DFT results

Within MACE-MPA-0+D3(BJ) (machine-learned potential), Al<sub>2</sub>GaInZn<sub>2</sub>O<sub>8</sub> [C2/m] is found to have a unit-cell volume of 299.6 Å³ and a number of atoms in the cell of 28.
Within r²SCAN+U, Ni(HCO<sub>2</sub>)<sub>2</sub>·2H<sub>2</sub>O [P2<sub>1</sub>/c] is found to have a unit-cell volume of 549.0 Å³ and a number of formula units Z of 4.
Within SCAN+rVV10, magnesium sulfide [Pmmn] is found to have a unit-cell volume of 288.2 Å³, a number of atoms in the cell of 12 and a volume per atom of 24.01 Å³.
Within PET-OMat-S (machine-learned potential), Hg2O [Pn-3m] is found to have a unit-cell volume of 147.8 Å³ and a number of atoms in the cell of 6.
Tb2AgTl [P4/mmm] was studied in r2SCAN, where its unit-cell volume equals 102.1 Å³ and its number of formula units Z equals 1.
Within PET-MAD-S 1.6 (machine-learned potential), Hg<sub>3</sub>Cd<sub>2</sub>SeTe<sub>4</sub> [C2] is found to have a unit-cell volume (20 atoms) of 682.3 Å³ and a volume per atom of 34.11 Å³.
Within r2SCAN, MoAuLiSe<sub>4</sub> [I-4] is found to have a unit-cell volume (14 atoms) of 382.1 Å³.
Within r2SCAN, Cd<sub>4</sub>Mg<sub>2</sub>SeTe<sub>5</sub> [P3m1] is found to have a unit-cell volume of 402.9 Å³ and a number of formula units Z of 1.
rocksalt yttrium nitride was studied in PBE, where its unit-cell volume (Z = 4) equals 118.2 Å³.
HfSnSSe<sub>3</sub> [P3m1] was studied in BEEF-vdW, where its unit-cell volume (6 atoms) equals 165.3 Å³ and its volume per atom equals 27.56 Å³.
TaW3S5Te3 [P3m1] was studied in rev-vdW-DF2, where its unit-cell volume equals 250.5 Å³ and its number of formula units Z equals 1.
Within HSE06, manganese distannide [I4/mcm] is found to have a unit-cell volume (Z = 4) of 271.9 Å³.
Within WC, AgPdSrBa [F-43m] is found to have a unit-cell volume (16 atoms) of 439.2 Å³ and a volume per atom of 27.45 Å³.
Within r2SCAN, ScYSe<sub>2</sub> [R-3m] is found to have a unit-cell volume (hexagonal axes, Z = 3) of 265.3 Å³.
Within PBEsol, γ-magnesium orthogermanate is found to have a unit-cell volume (56 atoms) of 565.7 Å³ and a volume per atom of 10.10 Å³.
AuLa<sub>2</sub>LiO<sub>2</sub>Se<sub>2</sub> [P-4m2] was studied in r2SCAN, where its unit-cell volume equals 154.9 Å³, its number of atoms in the cell equals 8 and its volume per atom equals 19.37 Å³.
Sn<sub>2</sub>Ca [Imma] was studied in r2SCAN, where its unit-cell volume equals 344.3 Å³ and its number of formula units Z equals 4.
BaCdW2O8 [I-4] was studied in PBEsol, where its unit-cell volume (24 atoms) equals 347.3 Å³.
Within LDA, CdScAu2Si2 [P-6m2] is found to have a unit-cell volume of 103.4 Å³ and a number of formula units Z of 1.
Within r²SCAN+rVV10, GaMnLa<sub>2</sub>O<sub>6</sub> [P2<sub>1</sub>/c] is found to have a unit-cell volume of 238.4 Å³, a number of formula units Z of 2 and a volume per atom of 11.92 Å³.
SrMgAg2Zn2 [P-3m1] was studied in MACE-MPA-0 (machine-learned potential), where its unit-cell volume (6 atoms) equals 133.5 Å³ and its volume per atom equals 22.25 Å³.
half-Heusler ScAuSn [F-43m] was studied in PBEsol, where its unit-cell volume (Z = 4) equals 263.9 Å³.
TiHf<sub>5</sub>C<sub>4</sub>N<sub>2</sub> [C2/m] was studied in PBEsol, where its unit-cell volume (24 atoms) equals 278.5 Å³ and its volume per atom equals 11.61 Å³.
Within r2SCAN, V<sub>4</sub>Rh<sub>3</sub>ScO<sub>16</sub> [C2/m] is found to have a unit-cell volume (48 atoms) of 585.1 Å³ and a volume per atom of 12.19 Å³.